Simulation summary

At the PBEsol+DMFT level, Au2Ni2AsP in P4mm shows a Sommerfeld constant of 8.802 mJ/(mol K²).
At the PBEsol+DMFT level, V4CP2N in P-3m1 shows a Sommerfeld constant of 14.432 mJ/(mol K²).
At the PBEsol+DMFT level, the (10-10) surface of ScNi2Sb in P63/mmc (7.2 Å film) shows a Sommerfeld constant of 7.884 mJ/(mol K²).
According to PBEsol+DMFT, TiVC in P4/nmm (on the lattice of TiVN) has a Sommerfeld constant of 7.179 mJ/(mol K²).
According to PBEsol+DMFT, Ba3CaTi4O10 in I4/mmm has a Sommerfeld constant of 32.09 mJ/(mol K²).
According to PBEsol+DMFT, LaFeAl4Ge2 in R-3m has a Sommerfeld constant of 19.960 mJ/(mol K²).
According to PBEsol+DMFT, a (11-20)-oriented WRuB4 surface in P-6m2 (7.3 Å film) has a Sommerfeld constant of 8.610 mJ/(mol K²).
According to PBEsol+DMFT, NbW2S3Se3 in P3m1 has a Sommerfeld constant of 7.758 mJ/(mol K²).
According to PBEsol+DMFT, TaMoN2 in P-3m1 has a Sommerfeld constant of 4.568 mJ/(mol K²).
According to PBEsol+DMFT, V2RhS4Se2 in P3m1 has a Sommerfeld constant of 28.359 mJ/(mol K²).
At the PBEsol+DMFT level, Rh4CuZnGa2 in P4/mmm (P4/mmm order with 100% unlike pairs) shows a Sommerfeld constant of 11.192 mJ/(mol K²).
According to PBEsol+DMFT, Zr2TaRh in P4/mmm has a Sommerfeld constant of 8.284 mJ/(mol K²).
According to PBEsol+DMFT, CuTi2As3 in P-4m2 (on the lattice of CuHf2As3) has a Sommerfeld constant of 10.242 mJ/(mol K²).
At the PBEsol+DMFT level, TiPd2 in I4/mmm (at 20 GPa) shows a Sommerfeld constant of 4.587 mJ/(mol K²).
At the PBEsol+DMFT level, IrCoNi2Al4 in Fmmm shows a Sommerfeld constant of 11.528 mJ/(mol K²).
At the PBEsol+DMFT level, MgHf3Ir2NiIn2 in Amm2 shows a Sommerfeld constant of 18.297 mJ/(mol K²).
Experiment gives Fe3C (Pnma) a Sommerfeld coefficient of 6.24 mJ/(mol K²). According to PBEsol+DMFT, epsilon-Fe3C has a Sommerfeld constant of 46.20 mJ/(mol K²).
At the PBEsol+DMFT level, the (0001) surface of D019 Co3Pt in P63/mmc (4.1 Å film) shows a Sommerfeld constant of 115.32 mJ/(mol K²).
According to PBEsol+DMFT, Sc3HfCo4 in Pmmm (+1.5% biaxial strain in the (001) plane) has a Sommerfeld constant of 22.760 mJ/(mol K²).
At the PBEsol+DMFT level, a (100)-oriented Ti2NiZn5 surface in I4/mmm (3.8 Å film) shows a Sommerfeld constant of 56.840 mJ/(mol K²).
At the PBEsol+DMFT level, Fe4CoPd3B4 in Amm2 (on the lattice of Fe4CoNi3B4) shows a Sommerfeld constant of 137.5 mJ/(mol K²).
At the PBEsol+DMFT level, VSiTe in P4/nmm shows a Sommerfeld constant of 6.930 mJ/(mol K²).
At the PBEsol+DMFT level, Ti3WAlCo in Amm2 shows a Sommerfeld constant of 11.394 mJ/(mol K²).
According to PBEsol+DMFT, Ni2AuIn in P4/mmm has a Sommerfeld constant of 6.244 mJ/(mol K²).